First-principles data

HSE06 run on Pb2Hf5ZrO14 (Pm) (remark: doubtful: it includes the strain energy of another functional's geometry) finished: enthalpy of mixing ΔH_mix from the P21/m end members PbZr3O7 and PbHf3O7 = -0.429 meV atom⁻¹